DFT results

DFT-r2SCAN run on Ga₆Fe₆Hf in Immm finished: mean Bader effective charge Q_B of Hf = 1.56 e, mean Bader effective charge Q_B of Fe = -0.07 e, mean Bader effective charge Q_B of Ga = -0.20 e
DFT-r2SCAN run on Au₃V₁₂Si in Pmmm finished: mean Bader effective charge Q_B of V = 0.63 e, mean Bader effective charge Q_B of Au = -2.03 e, mean Bader effective charge Q_B of Si = -1.45 e
DFT-r2SCAN run on IrMnSrAs₂ in I4̄m2 finished: mean Bader effective charge Q_B of Sr = 1.43 e, mean Bader effective charge Q_B of Mn = 0.85 e, mean Bader effective charge Q_B of Ir = -0.77 e, mean Bader effective charge Q_B of As = -0.76 e
DFT-r2SCAN run on Ir₄Ho₅Si₁₀ in P4/mbm finished: mean Bader effective charge Q_B of Ho = 1.62 e, mean Bader effective charge Q_B of Ir = -2.09 e, mean Bader effective charge Q_B of Si = 0.03 e
r2SCAN+rVV10 run on C₁₀H₁₀BrClN₂OS in P1̄ finished: mean Bader effective charge Q_B of C = 0.26 e, mean Bader effective charge Q_B of H = 0.17 e, mean Bader effective charge Q_B of O = -1.22 e, mean Bader effective charge Q_B of N = -1.33 e, mean Bader effective charge Q_B of S = -0.01 e, mean Bader effective charge Q_B of Br = -0.09 e
DFT-r2SCAN run on FeCuCa₂O₃Se in P4/nmm finished: mean Bader effective charge Q_B of Ca = 1.57 e, mean Bader effective charge Q_B of Cu = 0.34 e, mean Bader effective charge Q_B of Fe = 1.72 e, mean Bader effective charge Q_B of O = -1.37 e, mean Bader effective charge Q_B of Se = -1.08 e
DFT-r2SCAN run on CsBa2ReO6 in R-3 finished: mean Bader effective charge Q_B of Cs = 0.85 e, mean Bader effective charge Q_B of Ba = 1.62 e, mean Bader effective charge Q_B of Re = 3.12 e, mean Bader effective charge Q_B of O = -1.20 e
DFT-r2SCAN run on SrSi in Pnma finished: mean Bader effective charge Q_B of Sr = 1.28 e, mean Bader effective charge Q_B of Si = -1.28 e
DFT-r2SCAN run on phe-BeP₂N₄ finished: mean Bader effective charge Q_B of Be = 1.74 e, mean Bader effective charge Q_B of P = 3.65 e, mean Bader effective charge Q_B of N = -2.26 e
DFT-r2SCAN run on AgZn2F6 in P42/mnm finished: mean Bader effective charge Q_B of Ag = 1.29 e, mean Bader effective charge Q_B of Zn = 1.54 e, mean Bader effective charge Q_B of F = -0.73 e
DFT-r2SCAN run on Ga₄Pd₃RhCa₂ in P4̄m2 finished: mean Bader effective charge Q_B of Ca = 1.45 e, mean Bader effective charge Q_B of Rh = -0.80 e, mean Bader effective charge Q_B of Pd = -1.00 e, mean Bader effective charge Q_B of Ga = 0.23 e
r2SCAN+rVV10 run on C12H13NO3S in P21 finished: mean Bader effective charge Q_B of C = 0.30 e, mean Bader effective charge Q_B of H = 0.09 e, mean Bader effective charge Q_B of O = -1.20 e, mean Bader effective charge Q_B of N = -1.32 e, mean Bader effective charge Q_B of S = 0.13 e
DFT-r2SCAN run on Zn₃CuRh₂ in P4/mmm finished: mean Bader effective charge Q_B of Rh = -0.53 e, mean Bader effective charge Q_B of Cu = -0.08 e, mean Bader effective charge Q_B of Zn = 0.38 e
DFT-r2SCAN run on AgY₅Si₂ in I4/mcm finished: mean Bader effective charge Q_B of Y = 1.38 e, mean Bader effective charge Q_B of Ag = -2.64 e, mean Bader effective charge Q_B of Si = -2.12 e
r2SCAN+rVV10 run on Ag₂Na₃Br₅ in I4/mmm finished: mean Bader effective charge Q_B of Na = 0.87 e, mean Bader effective charge Q_B of Ag = 0.52 e, mean Bader effective charge Q_B of Br = -0.73 e
DFT-r2SCAN run on ScAu4In in Cmmm finished: mean Bader effective charge Q_B of Sc = 1.69 e, mean Bader effective charge Q_B of Au = -0.64 e, mean Bader effective charge Q_B of In = 0.87 e